crystal, space group, system, theory, remark, result
brucite Mg(OH)2, "P-3m1, #164", n-type conduction, r²SCAN with spin–orbit coupling, -, maximum S²σ/τ at 300 K 2.8 ×10¹⁰ W/(m K² s); maximum S²σ/τ at 600 K 7.8 ×10¹⁰ W/(m K² s); maximum S²σ/τ at 900 K 14 ×10¹⁰ W/(m K² s)
BaMg(CO3)2, "R-3m, #166", p-type carriers, HSE06 with spin–orbit coupling, -, maximum S²σ/τ at 300 K 8.0 ×10¹⁰ W/(m K² s); maximum S²σ/τ at 600 K 20 ×10¹⁰ W/(m K² s); maximum S²σ/τ at 900 K 33 ×10¹⁰ W/(m K² s)
zircon-type NdVO4, -, n-type conduction, r²SCAN with spin–orbit coupling, -, maximum S²σ/τ at 300 K 4.3 ×10¹⁰ W/(m K² s); maximum S²σ/τ at 600 K 12 ×10¹⁰ W/(m K² s); maximum S²σ/τ at 900 K 19 ×10¹⁰ W/(m K² s)
KBiSe2, R-3m, electrons, HSE06 with spin–orbit coupling, -, maximum S²σ/τ at 300 K 3.3 ×10¹⁰ W/(m K² s); maximum S²σ/τ at 600 K 9.4 ×10¹⁰ W/(m K² s); maximum S²σ/τ at 900 K 15 ×10¹⁰ W/(m K² s)
BaSrTa2O7, "Immm, #71", n-type conduction, HSE06 with spin–orbit coupling, -, maximum S²σ/τ at 300 K 6.2 ×10¹⁰ W/(m K² s); maximum S²σ/τ at 600 K 18 ×10¹⁰ W/(m K² s); maximum S²σ/τ at 900 K 29 ×10¹⁰ W/(m K² s)
CaAl2O4, "P6_3, #173", p-type carriers, r²SCAN with spin–orbit coupling, -, maximum S²σ/τ at 300 K 5.4 ×10¹⁰ W/(m K² s)
Sr4SbNTe, Cmcm, holes, HSE06 with spin–orbit coupling, -, "max. power factor/τ (Seebeck magnitude ≥ 100 μV/K, T = 600 K) 16 ×10¹⁰ W/(m K² s)"
HgCd5O6, "C2/m, #12", n-type conduction, r²SCAN with spin–orbit coupling, "The undoped crystal's own electrons and holes change the coefficient by 10 μV/K or more up to 10²⁰ per cm³ at 300 K, up to 10²⁰ at 600 K and up to 10²⁰ at 900 K, and the second set's often at heavier doping and lower temperature too. Those values, of which some even have their sign reversed, hang on the overlap, and on giving electrons and holes the same relaxation time. r2SCAN can close a real gap", maximum S²σ/τ at 300 K 0.85 ×10¹⁰ W/(m K² s); maximum S²σ/τ at 600 K 2.1 ×10¹⁰ W/(m K² s); maximum S²σ/τ at 900 K 4.4 ×10¹⁰ W/(m K² s)
Ba2TeSe2, "I4/mmm, #139", n-type conduction, HSE06 with spin–orbit coupling, -, maximum S²σ/τ at 600 K 25 ×10¹⁰ W/(m K² s); maximum S²σ/τ at 900 K 52 ×10¹⁰ W/(m K² s)
SrNb2V2O11, "Cm, #8", n-type conduction, r²SCAN with spin–orbit coupling, -, maximum S²σ/τ at 300 K 9.3 ×10¹⁰ W/(m K² s); maximum S²σ/τ at 600 K 28 ×10¹⁰ W/(m K² s); maximum S²σ/τ at 900 K 40 ×10¹⁰ W/(m K² s)
GeSiS3, "P2_1/c, #14", p-type carriers, HSE06 with spin–orbit coupling, -, maximum S²σ/τ at 300 K 13 ×10¹⁰ W/(m K² s); maximum S²σ/τ at 600 K 26 ×10¹⁰ W/(m K² s); maximum S²σ/τ at 900 K 31 ×10¹⁰ W/(m K² s)
Sr8CaP6, "R-3, #148", n-type conduction, r²SCAN with spin–orbit coupling, "The undoped crystal's own electrons and holes change the coefficient by 10 μV/K or more up to 10¹⁸ per cm³ at 900 K, and the second set's often at heavier doping and lower temperature too. Those values hang on the gap, and on giving electrons and holes the same relaxation time. r2SCAN usually makes a gap too narrow. HSE06 gives these bands a gap of 1.23 eV", maximum S²σ/τ at 300 K 5.4 ×10¹⁰ W/(m K² s); maximum S²σ/τ at 600 K 14 ×10¹⁰ W/(m K² s); maximum S²σ/τ at 900 K 25 ×10¹⁰ W/(m K² s)
marcasite FeS2, "Pnnm, #58", p-type carriers, HSE06 with spin–orbit coupling, -, maximum S²σ/τ at 300 K 6.5 ×10¹⁰ W/(m K² s); maximum S²σ/τ at 600 K 17 ×10¹⁰ W/(m K² s); maximum S²σ/τ at 900 K 37 ×10¹⁰ W/(m K² s)
LiGaBr4, "P2_1/c, #14", p-type carriers, HSE06 with spin–orbit coupling, -, maximum S²σ/τ at 300 K 6.1 ×10¹⁰ W/(m K² s); maximum S²σ/τ at 600 K 11 ×10¹⁰ W/(m K² s); maximum S²σ/τ at 900 K 12 ×10¹⁰ W/(m K² s)
ZnInAlSe4, "I-4, #82", n-type conduction, HSE06 with spin–orbit coupling, -, maximum S²σ/τ at 300 K 1.8 ×10¹⁰ W/(m K² s); maximum S²σ/τ at 600 K 7.4 ×10¹⁰ W/(m K² s); maximum S²σ/τ at 900 K 16 ×10¹⁰ W/(m K² s)
Ca3SnF2, Cmcm, electrons, HSE06 with spin–orbit coupling, -, maximum S²σ/τ at 300 K 14 ×10¹⁰ W/(m K² s); maximum S²σ/τ at 600 K 39 ×10¹⁰ W/(m K² s); maximum S²σ/τ at 900 K 62 ×10¹⁰ W/(m K² s)
CdCN3H6Br3, "C2/c, #15", p-type carriers, HSE06 with spin–orbit coupling, -, maximum S²σ/τ at 300 K 20 ×10¹⁰ W/(m K² s); maximum S²σ/τ at 600 K 20 ×10¹⁰ W/(m K² s); maximum S²σ/τ at 900 K 19 ×10¹⁰ W/(m K² s)
alpha-SrCN2, "Pnma, #62", p-type carriers, r²SCAN with spin–orbit coupling, -, "max. power factor/τ (Seebeck magnitude ≥ 100 μV/K, T = 300 K) 13 ×10¹⁰ W/(m K² s)"
triclinic CaGe2O5, -, p-type carriers, HSE06 with spin–orbit coupling, -, maximum S²σ/τ at 300 K 14 ×10¹⁰ W/(m K² s); maximum S²σ/τ at 600 K 21 ×10¹⁰ W/(m K² s); maximum S²σ/τ at 900 K 22 ×10¹⁰ W/(m K² s)
In2AlP3, I-4m2, holes, HSE06 with spin–orbit coupling, -, maximum S²σ/τ at 300 K 11 ×10¹⁰ W/(m K² s); maximum S²σ/τ at 600 K 36 ×10¹⁰ W/(m K² s); maximum S²σ/τ at 900 K 64 ×10¹⁰ W/(m K² s)
Mg4Te3Se, R3m, electrons, HSE06 with spin–orbit coupling, -, maximum S²σ/τ at 300 K 1.9 ×10¹⁰ W/(m K² s); maximum S²σ/τ at 600 K 5.0 ×10¹⁰ W/(m K² s); maximum S²σ/τ at 900 K 11 ×10¹⁰ W/(m K² s)
Cd5ZnO6, C2/m, electrons, r²SCAN with spin–orbit coupling, "The undoped crystal's own electrons and holes change the coefficient by 10 μV/K or more up to 10¹⁸ per cm³ at 300 K, up to 10¹⁹ at 600 K and up to 10¹⁹ at 900 K, and the second set's often at heavier doping and lower temperature too. Those values hang on the gap, and on giving electrons and holes the same relaxation time. r2SCAN usually makes a gap too narrow. HSE06 gives these bands a gap of 1.02 eV", maximum S²σ/τ at 300 K 1.6 ×10¹⁰ W/(m K² s); maximum S²σ/τ at 600 K 3.9 ×10¹⁰ W/(m K² s); maximum S²σ/τ at 900 K 6.6 ×10¹⁰ W/(m K² s)
KAs4O6I, "P6/mmm, #191", p-type carriers, r²SCAN with spin–orbit coupling, -, maximum S²σ/τ at 300 K 16 ×10¹⁰ W/(m K² s); maximum S²σ/τ at 600 K 31 ×10¹⁰ W/(m K² s); maximum S²σ/τ at 900 K 39 ×10¹⁰ W/(m K² s)
Zr2TiPd4As4, Pm, electrons, HSE06 with spin–orbit coupling, -, maximum S²σ/τ at 300 K 0.78 ×10¹⁰ W/(m K² s); maximum S²σ/τ at 600 K 2.0 ×10¹⁰ W/(m K² s); maximum S²σ/τ at 900 K 2.3 ×10¹⁰ W/(m K² s)